1. C17H14CuN5S (P-1): r²SCAN+rVV10 elastic constant (C44) 6.1 GPa, elastic constant (C55) 12.0 GPa, elastic constant (C66) 3.6 GPa, elastic constant (C14) 1.7 GPa, elastic constant (C15) -3.8 GPa, elastic constant (C16) 1.4 GPa
2. RaSrO2 (R-3m): r²SCAN hole mass (in the ab plane) 2.1 m_e, hole mass (along c) 2.6 m_e